When W3Mo2O15 in Pnma is calculated with r2SCAN+U+rVV10, the cell volume V is 1039 Å³ and the number of formula units Z is 4.
We ran r2SCAN+D4 on BiAsO$_{3}$ in P$\bar{1}$, #2 and found that its cell volume V is 154.2 Å³ and its number of atoms in the cell is 10.
We ran DFT-PBEsol on AgBiSe2 in I41/amd and found that its cell volume V (16 atoms) is 383.3 Å³ and its volume per atom is 23.96 Å³.
We ran r2SCAN+rVV10 on CsAu$_{3}$S$_{2}$ in P$\bar{3}$m1, #164 and found that its cell volume V (Z = 1) is 167.0 Å³.